DFT results

We ran DFT (r2SCAN) on the Sc-Mg-Ir-Ga compound ScMgIr4Ga2 [#123] and found that its average Bader volume per Sc atom is 8.7 Å^3, its average Bader volume per Mg atom is 4.6 Å^3, its average Bader volume per Ir atom is 20.3 Å^3 and its average Bader volume per Ga atom is 10.8 Å^3.
We ran SCAN on RhPbS (rhodium lead sulfide) [#14] and found that its atomic volume is 19.6 Å³/atom.
When VTa [Cmmm] is calculated with DFT (r2SCAN), the atomic volume is 15.8 Å³/atom.
We ran r2SCAN+rVV10 on AgBiNpS4 (silver bismuth neptunium sulfide) [#74] and found that its electron DOS effective mass is 7.6 mₑ, its effective density of states in the conduction band at room temperature is 5.2e+20 per cm³, its energy separation to the next conduction band of the same spin is 0.06 eV, its m_h is 0.74 mₑ, its valence band DOS mass is 0.67 mₑ and its effective valence band density of states (300 K) is 1.4e+19 per cm³.
When K2AlF5·H2O [#63] is calculated with DFT (r2SCAN), the upper limit of the phonon spectrum is 3639 cm^-1, the highest LO phonon frequency at Γ is 3639 cm^-1, the arithmetic mean of the phonon frequencies is 544 cm^-1, the first-moment Debye temperature is 1043 K, the largest phonon band gap is 1870 cm^-1 and the ZPE is 101.1 meV/atom.
When C13H5Cl4N2S [#2] is calculated with r2SCAN+rVV10 shifted to the HSE06 gap, the refractive index in the long-wavelength limit is 2.02, the electronic part of the relative permittivity (ε_el) is 4.07, the 589 nm refractive index is 2.21 and the long-wavelength refractive-index anisotropy is 0.701.
We ran r2SCAN+U on KIn2PuBr6 (potassium indium plutonium bromide) [#146] and found that its net spin moment is 0.50 μB per atom.
We ran r2SCAN with spin–orbit coupling on AgCuV2O6 (silver copper vanadium oxide) [#15] and found that its spin splitting of the valence band is 0.00 meV, its VB spin-splitting coefficient α is 0.00 eV Å, its spin splitting of the conduction band is 0.00 meV and its spin-splitting strength α in the conduction band is 0.00 eV Å.
When Sc4P3Se [#65] is calculated with DFT (r2SCAN), the high-energy cut-off of the phonon spectrum is 44 meV.
When CuSr2GeSi2 [#69] is calculated with DFT (r2SCAN), the average Bader volume per Sr atom is 19.5 Å^3, the average Bader volume per Cu atom is 20.4 Å^3, the average Bader volume per Ge atom is 28.0 Å^3 and the average Bader volume per Si atom is 25.3 Å^3.
We ran r2SCAN+rVV10 on C14H6S4 [#15] and found that its electron effective mass at 4° from [101] is 1.8 mₑ, its electron effective mass at 8° from [10−1] is 6.3 mₑ and its b-axis electron effective mass is 15 mₑ.
We ran DFT (r2SCAN) on the Sc-Rh-Au compound Sc6Rh5Au [#65] and found that its interband contribution to ε_2 at 0.5 eV is 103, its interband contribution to ε_2 at 0.75 eV is 38, its interband contribution to ε_2 at 1 eV is 23, its interband contribution to ε_2 at 1.25 eV is 15, its interband contribution to ε_2 at 1.5 eV is 12 and its interband contribution to ε_2 at 2 eV is 8.7.
When K3HoP2O8 [#11] is calculated with DFT (r2SCAN) (remark: 4f levels left out), the E_hull is 0.0 meV/atom and the crystallographic density D_x is 4.07 g/cm³.
When the (11-20) surface of CsZnAs (cesium zinc arsenide) [#187] (film 4.2 angstroms in thickness) is calculated with vdW-DF3-opt1 (remark: doubtful: it includes the strain energy of another functional's geometry), the γ_surf is 0.40 J/m2.
We ran r2SCAN+D3(BJ) on neutral Sc on the Y site in Y-Sc compound YSc4 [#12] (30-atom supercell, Y-rich conditions) and found that its formation enthalpy is -0.15 eV.
We ran DFT (r2SCAN) on the Y-Cu-In compound YCuIn4 [#63] and found that its interband contribution to ε_2 at 3 eV is 16 and its interband contribution to ε_2 at 5 eV is 5.0.